According to DFT-PBEsol, Ti₆N in P-31m, No. 162 (ε_biax = +0.5% in the (0001) plane) has a lowest q = 0 optical phonon frequency ν_opt (minus sign if imaginary) of 159.0 cm^-1. At the DFT-r2SCAN level, Ti4NiBi2 in I4/mcm shows a number of electrons in occupied 6p states per Bi atom of 3.8 and a centre of gravity of the occupied Bi 6p states with respect to the Fermi energy of -3.06 eV. At the DFT-r2SCAN level, CuZn2InSe4 in I-4 shows a crystal density of 5.49 g/cm^3 and an atomization energy per atom of 3.12 eV/atom. At the r²SCAN+rVV10 level, Cs2ZnZrS4 in Fddd shows an EFG Vzz (S) of 6.53 ×10²¹ V/m², a S-site field-gradient asymmetry parameter of 0.22, an absolute value of eQV_zz/h at the sulfur nucleus of 11.0 MHz and a position of the highest-frequency peak in the sulfur NQR spectrum of 5.53 MHz. According to DFT-PBEsol, the Ga_Zn defect in UNi₄Zn in F-43m, No. 216 (substitution level 1/4) has a substitution energy E_sub of -0.3 eV. According to r²SCAN+rVV10, Pm-3m Rb3AuO(100) on F-43m GaAs(100), fit 2 has a shortest interatomic distance across the interface of 1.79 angstrom and a potential step due to the interface dipole of -2.73 eV. According to DFT-r2SCAN, BaPt₃Ga₅ in Cmcm, No. 63 has an imaginary part of the interband dielectric function at 0.5 eV of 63, an imaginary part of the interband dielectric function at 0.75 eV of 47, an imaginary part of the interband dielectric function at 1 eV of 39, an imaginary part of the interband dielectric function at 1.25 eV of 29, an imaginary part of the interband dielectric function at 1.5 eV of 21 and an imaginary part of the interband dielectric function at 2 eV of 12. According to DFT-r2SCAN, Na3Rh2VS6 in C2/m has a total magnetic moment per atom of 0.2 μ_B/atom. At the r²SCAN+rVV10 with HSE06 band edges level, monoclinic ScAl₃N₄(010) [wurtzite (11-20)] contacted by cubic TmAu(110) (remark: this method failed a lab check: a barrier's change between two metals on one substrate; 4f levels left out) shows an electron Schottky barrier of 2.27 eV and a hole Schottky barrier of 2.77 eV. According to MACE-MPA-0 (machine-learned potential), Ba₂Pb₂As₂O in I4/mmm, No. 139 (using the Ba₂Ca₂As₂O cell parameters) (remark: without LO-TO splitting) has a highest Γ-point phonon frequency of 198 cm^-1. At the DFT-r2SCAN level, the (100) facet of Mg₃W₂Al₁₈ in Fd-3m, No. 227 (terminated by Mg (out of MgAl₄), with 4 Al beneath) shows a work function φ of 4.2 eV. According to r²SCAN+rVV10, MgTe in P6₃/m, No. 176 (at a temperature of 300 K) has a median mean free path of heat carriers of 30 nm, a median phonon group velocity (heat-carrying modes) of 1.4 km s⁻¹ and a median lifetime of heat-carrying phonons of 19 ps.